Calculated properties

We ran r²SCAN on Ge3P4 (P-43m) and found that its ω_max is 392 1/cm, its highest long-wavelength LO phonon frequency ω_LO is 386 1/cm, its average phonon frequency ⟨ω⟩ is 241 1/cm, its Θ_D from the first moment of the phonon DOS is 462 K, its widest phononic band gap is 18 1/cm and its zero-point vibrational energy is 44.8 meV/atom.